Simulation summary

PET-MAD-S 1.6+D3(BJ) (machine-learned potential) run on trigonal CsLaZnF6 (P312, no. 149) finished: volume of the conventional unit cell = 189.9 Å³, number of formula units Z = 1, volume per atom = 21.10 Å³
PET-OMAD-S (machine-learned potential) run on stannite Cu2CdSiTe4 (I-42m) finished: cell volume V (Z = 2) = 439.4 Å³, volume per atom = 27.46 Å³
BEEF-vdW run on cubic In4SnS4 (Pa-3, no. 205) finished: cell volume V = 2074 Å³, number of formula units Z = 8
r2SCAN+U run on Li7Mn20O40 (Cm) finished: volume of the conventional unit cell (Z = 2) = 1395 Å³
r2SCAN+rVV10 run on triclinic LiLa3Y3Al3Se14 (P1, no. 1) finished: volume of the unit cell = 597.6 Å³, number of formula units Z = 1
GFN1-xTB (tight binding) run on trigonal SnSi2 (P-3m1, no. 164) finished: volume of the conventional unit cell = 149.2 Å³, number of formula units Z = 2, volume per atom = 24.86 Å³
r2SCAN+D4 run on trigonal InGa2N2As (P3m1, no. 156) finished: cell volume (Z = 1) = 96.47 Å³, volume per atom = 16.08 Å³
PET-OMat-S (machine-learned potential) run on cubic NiAlP (F-43m, no. 216) finished: cell volume = 163.2 Å³, number of atoms in the cell = 12
r²SCAN run on trigonal Mg4SnSiO8 (P3m1, no. 156) finished: cell volume = 157.0 Å³, number of atoms in the cell = 14
r²SCAN run on orthorhombic Hf2S2TeSe (Imm2, no. 44) finished: unit cell volume = 628.8 Å³, number of formula units Z = 4
optB86b-vdW run on CsCl-type HfRh finished: cell volume V = 34.16 Å³, number of formula units Z = 1
r²SCAN run on cubic NbV4Rh (F-43m, no. 216) finished: unit cell volume = 341.4 Å³, number of formula units Z = 4, volume per atom = 14.22 Å³
GGA-PBEsol run on tetragonal Rb2AgBr7 (I4/mmm, no. 139) finished: unit cell volume (20 atoms) = 682.4 Å³, volume per atom = 34.12 Å³
PET-OMat-S (machine-learned potential) run on orthorhombic Y2NiGe (Amm2, no. 38) finished: unit-cell volume (Z = 2) = 173.7 Å³
MACE-MPA-0+D3(BJ) (machine-learned potential) run on orthorhombic AlB7N8 (Fmm2, no. 42) (remark: doubtful: it relaxed to a cell whose proportions differ from the given one's by over 8%) finished: volume of the conventional unit cell (Z = 4) = 683.7 Å³
r2SCAN+rVV10 run on triclinic antimony thiophosphate (SbPS4) (P-1, no. 2) finished: cell volume V (12 atoms) = 288.2 Å³
r²SCAN run on orthorhombic Cu2HgGeTe2S2 (Fmm2, no. 42) finished: volume of the conventional unit cell (Z = 4) = 773.8 Å³, volume per atom = 24.18 Å³
GGA-PBE run on cubic boron arsenide (F-43m, no. 216) finished: unit cell volume = 112.0 Å³, number of atoms in the cell = 8
GGA-PBE run on cubic CsRbSnI6 (F-43m, no. 216) finished: volume of the conventional unit cell (36 atoms) = 1707 Å³
r2SCAN+rVV10 run on monoclinic (H3O)H2OF (P21/m, no. 11) finished: unit cell volume = 119.8 Å³, number of formula units Z = 2, volume per atom = 7.490 Å³
GGA-PBEsol run on triclinic Sr3Ca5Ru2N8 (P1, no. 1) finished: cell volume = 283.9 Å³, number of formula units Z = 1
LDA run on cubic Rb3TeH (Pm-3m, no. 221) finished: volume of the unit cell = 159.9 Å³, number of formula units Z = 1, volume per atom = 31.98 Å³
HSE12s run on tetragonal Pd2AgHg (P4/mmm, no. 123) finished: unit cell volume (Z = 1) = 67.73 Å³, volume per atom = 16.93 Å³
r2SCAN+U run on rhombohedral Na3Cr4O12 (R3, no. 146) finished: volume of the conventional unit cell (hexagonal axes, 57 atoms) = 767.2 Å³, volume per atom = 13.46 Å³